Calculated properties

WO$_3$ in P$\bar{4}$2$_1$m
functional: PBEsol
lowest zone-center optical phonon frequency (negative if imaginary): -38.08 cm-1

RbCr$_5$S$_8$ in C2/m, +0.5% biaxial strain in the (001) plane
functional: PBEsol+DMFT
maximum long-time d-shell magnetic moment in the paramagnetic phase: 3.073 Bohr magnetons
highest instantaneous on-site magnetic moment of the d electrons: 3.292 Bohr magnetons

B1 YN, N-site C, in the growth that favours it most
functional: r2SCAN with HSE06 band edges
charge-state +1 formation energy (E$_F$ at the VB maximum): 1.22 eV
charge-state 0 formation energy (E$_F$ at the VB maximum): 1.12 eV
charge-state -1 formation energy (E$_F$ at the VB maximum): 1.88 eV

La$_5$YN$_5$ in C2/m
functional: r2SCAN
bare conduction-electron plasma energy E$_p$: 3.88 eV
smallest principal Drude plasma energy ħω_p: 3.27 eV
ħω of the lowest plasmon: 1.72 eV
width of the transparency window above the plasmon: 0.00 eV
solar absorptance of an opaque sample: 62 %
visible transmittance T$_{vis}$ at a film thickness of 10 nm: 66 %

ZnZrNb2O8 in P2, O vacancy, site 2e at 0.28 0.8 0.81, in the growth that favours it most
functional: r2SCAN with HSE06 band edges
remark: further charges may be stable
charge-state +2 formation energy (E$_F$ at the VB maximum): -5.40 eV
charge-state +1 formation energy (E$_F$ at the VB maximum): -1.81 eV
charge-state 0 formation energy (E$_F$ at the VB maximum): 1.91 eV

hexagonal ErH3
functional: r2SCAN
bulk modulus divided by modulus of rigidity: 1.41
P-wave velocity V$_P$: 4.69 km/s
transverse speed of sound: 2.83 km/s
mean sound velocity v$_m$: 3.13 km/s
θ$_D$: 447 K
κ$_{min}$: 1.3 W m-1 K-1

BaSrZn$_2$O$_2$Se$_2$ in P3m1
functional: r2SCAN
powder SHG coefficient: 2.63 pm/V
d$_{max}$ for E(2ω) ∥ E(ω): 5.42 pm/V
Miller's rule coefficient Δ: 0.045 pm/V

Rb$_2$GeS$_3$ in C2/m, temperature: 600, bands: hse06, carriers: holes, doping: 19
functional: strained cells' stresses (r2SCAN)
longitudinal elastic modulus (AMSET input): 25 GPa

Sn$_{0.619}$Ti$_{0.381}$O$_2$ in P4$_2$/mnm, randomly mixed alloy
functional: r2SCAN
mixing energy: 24.5 meV/atom
ΔH$_{mix}$/[x(1 − x)]: 0.311 eV per shared site
crystallographic density D$_x$: 5.97 g/cm^3
relative excess volume V^E/V$_{Vegard}$: 0.4 %

AgPO$_3$ in P2$_1$/c, Ag self-interstitial
functional: r2SCAN with HSE06 band edges
remark: further charges may be stable
(+1/-1) charge transition level above the VBM: 3.11 eV
(+1/-1) charge transition level below the CBM: 0.71 eV

Sr2Ca2Mg2P2BiSb in Cm
functional: PBEsol+D3
remark: doubtful: it includes the strain energy of another functional's geometry
mixing energy relative to SrCaMgPSb and SrCaMgPBi in the Cmc21 structure: 0.968 meV/atom

FeIr$_5$Al$_4$ in P4/mmm
functional: r2SCAN
computed E$_g$^SOC: 0.00 eV

Mn2CoGe in P4/mmm, +1.5% biaxial strain in the (001) plane
functional: PBEsol
remark: doubtful
magnetocrystalline anisotropy energy (positive for an easy axis): 0.108 meV/atom
E$_{MCA}$/V (easy axis positive): 1.471 MJ/m³

U$_2$OsC$_2$ in I4/mmm
functional: r2SCAN
400–700 nm absorption cross section per volume of a sphere in water in the small-particle limit: 12 μm²/μm³
700–1350 nm absorption cross section per volume of a sphere in water in the small-particle limit: 4.0 μm²/μm³

BaPt$_3$Al$_5$ in Cmcm
functional: r2SCAN
C44: 34.8 GPa
C55: 43.3 GPa
C66: 52.7 GPa

Ba2NiAuN in P4/mmm
functional: r2SCAN
N(E$_F$) including spin-orbit coupling: 0.45 per eV per atom

Mg$_2$SSe in R$\bar{3}$m, at 5 GPa
functional: r2SCAN
lowest zone-center optical phonon frequency (negative if imaginary): 159.0 cm-1
Tr(κ$_L$)/3 at 300 K: 9.431 W m-1 K-1
in-plane (⊥ c) lattice thermal conductivity at 300 K: 9.322 W m-1 K-1
κ$_L$,c(300 K): 9.648 W m-1 K-1
orientation-averaged phonon thermal conductivity at 300 K for isotopically pure material: 9.883 W m-1 K-1

Mg$_2$FeH$_6$ in Fm$\bar{3}$m
functional: r2SCAN
computed band-gap energy: 2.48 eV

cubic BaFeO$_3$ in Pm$\bar{3}$m, +2.4% biaxial strain in the (111) plane
functional: r2SCAN
lowest zone-center optical phonon frequency (negative if imaginary): -160.4 cm-1

Sn$_3$Sb$_4$ in P$\bar{4}$3m
functional: r2SCAN+rVV10
V/N: 34.2 A^3/atom

alpha′-FeCo
functional: r2SCAN
max. atomic moment: 3.10 Bohr magnetons
saturation magnetisation μ_0M_s: 2.46 T
absolute value of the spin polarization at E$_F$: 18 %
energy gain of the FM state over the most stable alternative spin configuration: 338 meV per magnetic atom
expt.: ordered moment 2.9 μB (for Fe, ordered alloy, neutron diffraction and magnetometer), saturation magnetisation 2.433 T (wairauite)

Hf$_2$ZrTaN$_4$ in P2/m
functional: r2SCAN
imaginary part of the interband dielectric function at 3 eV: 2.1
imaginary part of the interband dielectric function at 5 eV: 2.5

double perovskite Sr$_2$YTaO$_6$, (001) facet, terminated by O over 2 Sr, from the bulk band edges
functional: HSE06
CBM depth below vacuum: -0.26 eV

Ti6Ga2C in P-62m
functional: r2SCAN
net magnetization: 0.00 μ_B/atom